rhombohedral FeMoS<sub>3</sub>O<sub>12</sub> in R3; r²SCAN; volume of the unit cell (hexagonal axes, 102 atoms) 1369 Å³
tetragonal tungsten titanium silicide W<sub>3</sub>TiSi<sub>8</sub> in P4/mmm; r²SCAN+SOC; volume of the unit cell 162.3 Å³; number of formula units Z 1
tetragonal Gd-Zr-Pd compound GdZr<sub>2</sub>Pd<sub>2</sub> in I4/mmm; GGA-PBEsol; volume of the unit cell (Z = 2) 222.2 Å³; volume per atom 22.22 Å³
CdBrCl in R3m; r²SCAN+D4; volume of the unit cell (hexagonal axes) 244.7 Å³; number of formula units Z 3
tetragonal Ca-Ni-Sn compound CaNiSn in P4/nmm; GGA-PBEsol; volume of the unit cell 131.0 Å³; number of atoms in the cell 6
cubic Ag-Cu-Ti compound AgCu<sub>2</sub>Ti in F-43m; GGA-PBE; volume of the unit cell (16 atoms) 234.1 Å³
orthorhombic Ni-Cu-Al compound NiCu<sub>2</sub>Al<sub>3</sub> in Fmm2; GGA-PBE; volume of the unit cell (Z = 4) 358.5 Å³
hexagonal titanium aluminum lead carbide Ti<sub>4</sub>AlPbC<sub>2</sub> in P-6m2; GGA-PBEsol; volume of the unit cell 115.1 Å³; number of atoms in the cell 8; volume per atom 14.39 Å³
SnPtS4 in P2/m; rev-vdW-DF2; volume of the unit cell 125.3 Å³; number of formula units Z 1
orthorhombic titanium copper nitride Ti<sub>3</sub>CuN in Cmcm; r²SCAN; volume of the unit cell (Z = 4) 260.8 Å³
TiN (titanium nitride); DFT-LDA; volume of the unit cell 72.98 Å³; number of atoms in the cell 8
monoclinic yttrium scandium niobium oxide YScNb<sub>2</sub>O<sub>8</sub> in P2; HSE; volume of the unit cell 144.8 Å³; number of formula units Z 1
triclinic AsI<sub>2</sub> in P-1; HSE06+D3(BJ); volume of the unit cell (Z = 2) 211.6 Å³; volume per atom 35.26 Å³
CePtSi in Imm2; r²SCAN; volume of the unit cell 240.0 Å³; number of atoms in the cell 12
rhombohedral V-Pd-Au compound VPd<sub>2</sub>Au in R-3m; HSE; volume of the unit cell (hexagonal axes, 12 atoms) 180.5 Å³
orthorhombic yttrium iridium sulfide YIrS<sub>3</sub> in Pnma; r²SCAN; volume of the unit cell 370.2 Å³; number of atoms in the cell 20
BAl4Sb5 in I-4; r²SCAN; volume of the unit cell (Z = 2) 537.5 Å³
rhombohedral Ba<sub>2</sub>PCl in R-3m; PET-OMat-S (machine-learned potential); volume of the unit cell (hexagonal axes) 436.6 Å³; number of formula units Z 3; volume per atom 36.38 Å³
GdInAl3 in I4mm; GGA-PBEsol (remark: not the ground state); volume of the unit cell (10 atoms) 211.3 Å³
orthorhombic lithium vanadium oxide LiV<sub>2</sub>O<sub>5</sub> in Cmcm; r²SCAN+U; volume of the unit cell 335.7 Å³; number of formula units Z 4
polar orthorhombic hafnia in Pca2<sub>1</sub>; SevenNet-0 (machine-learned potential); volume of the unit cell 134.8 Å³; number of formula units Z 4; volume per atom 11.24 Å³
C8H26Al2N4 in P-1; r²SCAN+D3(BJ)-ATM; volume of the unit cell (40 atoms) 331.0 Å³
orthorhombic actinium gold silicide Ac<sub>3</sub>Au<sub>2</sub>Si<sub>2</sub> in Immm; r²SCAN; volume of the unit cell 394.7 Å³; number of atoms in the cell 14
cubic Li-Sr compound Li<sub>2</sub>Sr in Fd-3m; r²SCAN; volume of the unit cell (24 atoms) 795.6 Å³; volume per atom 33.15 Å³
orthorhombic protactinium titanium nitride Pa<sub>2</sub>TiN<sub>3</sub> in Immm; r²SCAN; volume of the unit cell 164.5 Å³; number of atoms in the cell 12
RbFe2S3 in Cmcm; r²SCAN; volume of the unit cell 581.5 Å³; number of atoms in the cell 24
monoclinic BeZnSi<sub>2</sub>N<sub>4</sub> in Pc; optB86b-vdW; volume of the unit cell 150.4 Å³; number of atoms in the cell 16
triclinic Pb<sub>3</sub>SiO<sub>5</sub> in P-1; GGA-PBE; volume of the unit cell (Z = 2) 347.8 Å³
rhombohedral NaNbO<sub>3</sub> (sodium niobate) in R3m; MACE-MPA-0 (machine-learned potential); volume of the unit cell (hexagonal axes, Z = 3) 196.9 Å³
orthorhombic Ta-Ni compound Ta<sub>5</sub>Ni in Cmmm; PET-OMat-S (machine-learned potential); volume of the unit cell 204.5 Å³; number of atoms in the cell 12
CaO2 in I4/mmm; r²SCAN+rVV10; volume of the unit cell (Z = 2) 70.68 Å³
tetragonal Bi<sub>2</sub>SrO<sub>2</sub>F<sub>4</sub> in I4/mmm; GGA-PBEsol; volume of the unit cell 275.4 Å³; number of formula units Z 2; volume per atom 15.30 Å³